{"formula": "WNi3", "sg": "Pmmn", "xc": "DFT (PBEsol)", "total magnetic moment [μB/formula unit]": 0.00}
{"formula": "GdBiFe₂O₆", "sg": "P2₁/m", "xc": "DFT (r2SCAN)", "remark": "the magnetic order is undecided", "magnetic moment [μB/formula unit]": 0.00}
{"formula": "SrTaCu₂As₃", "sg": "Pnna", "xc": "DFT (r2SCAN)", "net magnetic moment [μB/formula unit]": 0.00}
{"formula": "SrAuIn₃", "sg": "I4mm", "xc": "DFT (r2SCAN)", "net moment [μB per formula unit]": 0.00}